First-principles data

compound	space group	functional	result
KSnMoF6	P3, #143	r2SCAN+U	energy above the convex hull 30 meV per atom; crystallographic density Dx 4.37 g/cm3; ΔEf with SOC -2.726 eV/atom
Zn3AsIBr2	Pm, #6	r2SCAN+rVV10	energy above the convex hull 2 meV per atom; cohesive energy per atom 2.44 eV/atom; crystallographic density Dx 4.67 g/cm3; ΔEf with SOC -0.645 eV/atom
FeGaIrO6	P-31c, #163	r2SCAN+U	energy above the convex hull 88 meV per atom; crystallographic density Dx 7.37 g/cm3; ΔEf with SOC -1.361 eV/atom
PdTaF6	I4/mmm, #139	DFT (r2SCAN)	energy above the convex hull 103 meV per atom; cohesive energy per atom 4.93 eV/atom; crystallographic density Dx 4.14 g/cm3; ΔEf with SOC -2.760 eV/atom